TiNi₃ (space group No. 69) by PBEsol+DMFT -> electronic heat capacity coefficient γ 8.468 mJ/(mol K²)
amorphous ZnO–SnO₂–In₂O₃–WO₃ (50.3 mol% ZnO, 25.1 mol% SnO₂, 9.3 mol% In₂O₃, 15.3 mol% WO₃) by r2SCAN+rVV10 (remark: a learned potential made the glass) -> vibrational entropy at 300 K 2.66 k_B per atom, zero-point energy 64.4 meV/atom
IrCoCuAl (space group F-43m), (110) surface, 6.2 Å film by PBEsol+DMFT -> electronic heat capacity coefficient γ 27.240 mJ/(mol K²)
RuMn (space group No. 123) by PBEsol+DMFT -> electronic heat capacity coefficient γ 21.22 mJ/(mol K²)
PtCu₁₅Au₄ (space group No. 123) by r²SCAN -> energy above hull 1 meV/atom, cohesive energy 3.96 eV/atom, states at Fermi level 0.22 per eV per atom, unenhanced Sommerfeld coefficient 10.4 mJ/(mol K²), density 12.46 g/cm³, formation energy with spin-orbit coupling -0.078 eV/atom
Sr₂Mg₃In (space group No. 166) by r²SCAN -> energy above hull 16 meV/atom, cohesive energy 2.11 eV/atom, states at Fermi level 0.64 per eV per atom, unenhanced Sommerfeld coefficient 9.00 mJ/(mol K²), density 3.34 g/cm³
BaN (space group No. 12) by r2SCAN+rVV10 -> energy above hull 63 meV/atom, cohesive energy 4.16 eV/atom, states at Fermi level 0.68 per eV per atom, unenhanced Sommerfeld coefficient 3.20 mJ/(mol K²), density 4.27 g/cm³
LiHgPO₄ (space group No. 113) by r2SCAN+rVV10 -> isochoric heat capacity (50 K) 28.7 J/(mol K), isochoric heat capacity (100 K) 55.3 J/(mol K), isochoric heat capacity (200 K) 94.5 J/(mol K), isochoric heat capacity (298 K) 119.7 J/(mol K), isochoric heat capacity (600 K) 154.0 J/(mol K), isochoric heat capacity (1000 K) 165.9 J/(mol K)